Calculated properties

Q: What does r2SCAN give for CaZnSbF (space group P4/nmm)?
A: The constant-volume heat capacity at 50 K is 32.4 J/(mol K), the constant-volume heat capacity at 100 K is 66.0 J/(mol K), the constant-volume heat capacity at 200 K is 88.4 J/(mol K), the constant-volume heat capacity at 298 K is 94.4 J/(mol K), the constant-volume heat capacity at 600 K is 98.4 J/(mol K) and the constant-volume heat capacity at 1000 K is 99.2 J/(mol K).

Q: What does r2SCAN give for ZrMoB3 (space group Cmcm)?
A: The convex hull distance ΔE_hull is 65 meV atom⁻¹, the crystal binding energy relative to isolated atoms is 6.76 eV/atom, the DOS(EF) is 0.24 per eV per atom, the Sommerfeld constant without mass enhancement is 2.85 mJ/(mol K²) and the density ρ is 7.11 g/cc.

Q: What does PBEsol+DMFT give for V3CN2 (space group Amm2)?
A: The Sommerfeld coefficient γ is 4.602 mJ/(mol K²).

Task: estimate the r2SCAN result for the ruthenium iridium boride RuIr₅B₄ (space group C2/m).
Answer: convex hull distance ΔE_hull 0.0 meV atom⁻¹, crystal binding energy relative to isolated atoms 6.94 eV/atom, DOS(EF) 0.29 per eV per atom, Sommerfeld constant without mass enhancement 6.9 mJ/(mol K²), density ρ 15.83 g/cc and formation enthalpy with spin-orbit coupling -0.252 eV/atom

Q: What does PBEsol+DMFT give for intermetallic Mo₂Mn (space group I4/mmm) (remark: not the ground state)?
A: The Sommerfeld coefficient γ is 37.26 mJ/(mol K²).

Task: estimate the r²SCAN+rVV10 result for LaAuSbS (space group R-3m).
Answer: convex hull distance ΔE_hull 135 meV atom⁻¹, crystal binding energy relative to isolated atoms 4.73 eV/atom, DOS(EF) 0.26 per eV per atom, Sommerfeld constant without mass enhancement 2.44 mJ/(mol K²), density ρ 7.63 g/cc and formation enthalpy with spin-orbit coupling -1.260 eV/atom

Q: What does r2SCAN give for the zirconium palladium antimonide Zr₃Pd₄Sb₄ (space group Pm)?
A: The convex hull distance ΔE_hull is 75 meV atom⁻¹, the crystal binding energy relative to isolated atoms is 4.73 eV/atom, the DOS(EF) is 0.19 per eV per atom, the Sommerfeld constant without mass enhancement is 5.1 mJ/(mol K²), the density ρ is 8.52 g/cc and the formation enthalpy with spin-orbit coupling is -0.753 eV/atom.

Task: estimate the r2SCAN result for Zn3P6N12Cl (space group R3m).
Answer: convex hull distance ΔE_hull 40 meV atom⁻¹, crystal binding energy relative to isolated atoms 4.35 eV/atom, DOS(EF) 0.31 per eV per atom, Sommerfeld constant without mass enhancement 15.8 mJ/(mol K²) and density ρ 3.48 g/cc

Q: What does PBEsol+DMFT give for the nickel gallium arsenide Ni₅GaAs (space group P4/mmm) (lattice parameters set to Ni₅MgAs values)?
A: The Sommerfeld coefficient γ is 3.920 mJ/(mol K²).

Q: What does r2SCAN give for intermetallic NbPtCu₄ (space group F-43m)?
A: The convex hull distance ΔE_hull is 45 meV atom⁻¹, the crystal binding energy relative to isolated atoms is 4.81 eV/atom, the DOS(EF) is 0.65 per eV per atom, the Sommerfeld constant without mass enhancement is 9.24 mJ/(mol K²), the density ρ is 11.68 g/cc and the formation enthalpy with spin-orbit coupling is -0.188 eV/atom.

Task: estimate the r2SCAN result for CeHo5N6 (space group C2/m).
Answer: convex hull distance ΔE_hull 11 meV atom⁻¹, DOS(EF) 0.26 per eV per atom, Sommerfeld constant without mass enhancement 7.4 mJ/(mol K²) and density ρ 10 g/cc

Q: What does r²SCAN+rVV10 give for the rubidium molybdenum telluride RbMo₃Te₃ (space group P6₃/m)?
A: The convex hull distance ΔE_hull is 0.0 meV atom⁻¹, the crystal binding energy relative to isolated atoms is 4.35 eV/atom, the DOS(EF) is 0.12 per eV per atom, the Sommerfeld constant without mass enhancement is 2.03 mJ/(mol K²), the density ρ is 6.51 g/cc and the formation enthalpy with spin-orbit coupling is -0.578 eV/atom.

Task: estimate the r²SCAN+rVV10 result for Pr₉Sb₅O₅ (space group P4/n) (remark: 4f levels left out).
Answer: convex hull distance ΔE_hull 0.0 meV atom⁻¹, DOS(EF) 0.25 per eV per atom, Sommerfeld constant without mass enhancement 11.4 mJ/(mol K²), density ρ 6.63 g/cc and formation enthalpy with spin-orbit coupling -2.372 eV/atom

Task: estimate the r²SCAN+rVV10 result for magnesium selenide (MgSe) (space group P6₃/m).
Answer: S_vib(50 K) 9.8 J/(mol K), S_vib(100 K) 24.4 J/(mol K), S_vib(200 K) 49.2 J/(mol K), S_vib(298 K) 66.8 J/(mol K), S_vib(600 K) 100.0 J/(mol K) and S_vib(1000 K) 125.2 J/(mol K)
When MgSe (phase not stated) is measured, the standard entropy is 62.8 J/(mol K) (298 K).

Q: What does r2SCAN give for LaIrIn (space group P-62m)?
A: The convex hull distance ΔE_hull is 0.0 meV atom⁻¹, the crystal binding energy relative to isolated atoms is 5.26 eV/atom, the DOS(EF) is 0.85 per eV per atom, the Sommerfeld constant without mass enhancement is 5.97 mJ/(mol K²), the density ρ is 10.61 g/cc and the formation enthalpy with spin-orbit coupling is -0.756 eV/atom.

Task: estimate the r2SCAN result for the tantalum cobalt germanide TaCoGe (space group Pnma).
Answer: convex hull distance ΔE_hull 111 meV atom⁻¹, crystal binding energy relative to isolated atoms 5.88 eV/atom, DOS(EF) 0.22 per eV per atom, Sommerfeld constant without mass enhancement 1.59 mJ/(mol K²), density ρ 12.56 g/cc and formation enthalpy with spin-orbit coupling -0.363 eV/atom

Task: estimate the r²SCAN+rVV10 result for Ba₂IrSbN (space group P4/mmm).
Answer: convex hull distance ΔE_hull 70 meV atom⁻¹, crystal binding energy relative to isolated atoms 4.78 eV/atom, DOS(EF) 0.30 per eV per atom, Sommerfeld constant without mass enhancement 3.55 mJ/(mol K²), density ρ 7.34 g/cc and formation enthalpy with spin-orbit coupling -0.854 eV/atom

Task: estimate the r2SCAN result for intermetallic ScZnIn (space group Imm2).
Answer: convex hull distance ΔE_hull 42 meV atom⁻¹, crystal binding energy relative to isolated atoms 3.07 eV/atom, DOS(EF) 0.49 per eV per atom, Sommerfeld constant without mass enhancement 3.48 mJ/(mol K²) and density ρ 6.22 g/cc

Q: What does r2SCAN give for In₂SnTeO₈ (space group Cmmm)?
A: The S_vib(50 K) is 13 J/(mol K), the S_vib(100 K) is 55 J/(mol K), the S_vib(200 K) is 146 J/(mol K), the S_vib(298 K) is 227 J/(mol K), the S_vib(600 K) is 403 J/(mol K) and the S_vib(1000 K) is 548 J/(mol K).

Task: estimate the r2SCAN result for CaNiZn (space group C2/m).
Answer: convex hull distance ΔE_hull 16 meV atom⁻¹, crystal binding energy relative to isolated atoms 2.96 eV/atom, DOS(EF) 0.53 per eV per atom, Sommerfeld constant without mass enhancement 3.78 mJ/(mol K²) and density ρ 4.69 g/cc

Task: estimate the PET-OMAD-S (machine-learned potential) result for intermetallic Mg₂NiAg (space group Fm-3m).
Answer: lowest optical-branch frequency at the BZ center (negative for an imaginary mode) 105.3 1/cm, linear CTE α_avg (300 K) 19.15 ppm/°C, overall Grueneisen parameter (T = 300 K) 1.855, molar heat capacity at constant pressure and 300 K 95.96 J/(mol K) and standard entropy at 298.15 K 134.44 J/(mol K)

Q: What does r2SCAN give for intermetallic Ba₅Ga (space group P4/mmm)?
A: The convex hull distance ΔE_hull is 7 meV atom⁻¹, the crystal binding energy relative to isolated atoms is 2.33 eV/atom, the DOS(EF) is 0.45 per eV per atom, the Sommerfeld constant without mass enhancement is 6.30 mJ/(mol K²) and the density ρ is 3.79 g/cc.

Q: What does r2SCAN give for intermetallic V₈Au (space group I4/mmm)?
A: The convex hull distance ΔE_hull is 0.0 meV atom⁻¹, the crystal binding energy relative to isolated atoms is 4.60 eV/atom, the DOS(EF) is 0.93 per eV per atom, the Sommerfeld constant without mass enhancement is 19.71 mJ/(mol K²), the density ρ is 8.17 g/cc and the formation enthalpy with spin-orbit coupling is -0.081 eV/atom.

Task: estimate the r2SCAN result for the strontium europium molybdenum oxide Sr₂EuMoO₆ (space group P2₁/c).
Answer: convex hull distance ΔE_hull 0.0 meV atom⁻¹, crystal binding energy relative to isolated atoms 5.75 eV/atom, DOS(EF) 0.31 per eV per atom, Sommerfeld constant without mass enhancement 7.3 mJ/(mol K²) and density ρ 6.00 g/cc

Q: What does r²SCAN+rVV10 give for non-crystalline bismuth niobium titanium oxide (Bi₀.₅₈Nb₀.₃₅Ti₀.₀₇O₁.₈₈₅) (remark: a learned potential made the glass)?
A: The lattice vibrational entropy at 300 K is 2.96 k_B per atom and the zero-point energy per atom is 59.9 meV atom⁻¹.

Task: estimate the r2SCAN result for the lithium copper oxide Li₃CuO₃ (space group P4₂/mnm).
Answer: S_vib(50 K) 4.2 J/(mol K), S_vib(100 K) 19.6 J/(mol K), S_vib(200 K) 63.0 J/(mol K), S_vib(298 K) 105.7 J/(mol K), S_vib(600 K) 206.5 J/(mol K) and S_vib(1000 K) 291.2 J/(mol K)

Task: estimate the r²SCAN+rVV10 result for the barium silver scandium telluride BaAgScTe₃ (space group P2₁/m).
Answer: S_vib(50 K) 48.6 J/(mol K), S_vib(100 K) 119.4 J/(mol K), S_vib(200 K) 211.8 J/(mol K), S_vib(298 K) 268.8 J/(mol K), S_vib(600 K) 372.0 J/(mol K) and S_vib(1000 K) 448.2 J/(mol K)

Q: What does r²SCAN+rVV10 give for the barium aluminum tin sulfide BaAl₂SnS₆ (space group C2/c)?
A: The constant-volume heat capacity at 50 K is 56 J/(mol K), the constant-volume heat capacity at 100 K is 124 J/(mol K), the constant-volume heat capacity at 200 K is 194 J/(mol K), the constant-volume heat capacity at 298 K is 220 J/(mol K), the constant-volume heat capacity at 600 K is 241 J/(mol K) and the constant-volume heat capacity at 1000 K is 246 J/(mol K).

Q: What does PBEsol+DMFT give for the cobalt gallium germanide CoGaGe (space group P4/nmm)?
A: The Sommerfeld coefficient γ is 6.642 mJ/(mol K²).

Task: estimate the r2SCAN result for intermetallic Sc₃Zr₃MnBi₂ (space group P-62m).
Answer: convex hull distance ΔE_hull 43 meV atom⁻¹, crystal binding energy relative to isolated atoms 4.51 eV/atom, DOS(EF) 0.94 per eV per atom, Sommerfeld constant without mass enhancement 19.98 mJ/(mol K²), density ρ 6.93 g/cc and formation enthalpy with spin-orbit coupling -0.388 eV/atom

Q: What does r2SCAN give for the yttrium iron germanide YFe₆Ge₆ (space group Immm)?
A: The convex hull distance ΔE_hull is 4 meV atom⁻¹, the crystal binding energy relative to isolated atoms is 4.47 eV/atom, the DOS(EF) is 0.37 per eV per atom, the Sommerfeld constant without mass enhancement is 11.4 mJ/(mol K²) and the density ρ is 7.70 g/cc.

Task: estimate the r2SCAN result for intermetallic LaPd₆Sn (space group P4/mmm).
Answer: convex hull distance ΔE_hull 24 meV atom⁻¹, crystal binding energy relative to isolated atoms 4.61 eV/atom, DOS(EF) 0.24 per eV per atom, Sommerfeld constant without mass enhancement 4.48 mJ/(mol K²), density ρ 10.74 g/cc and formation enthalpy with spin-orbit coupling -0.631 eV/atom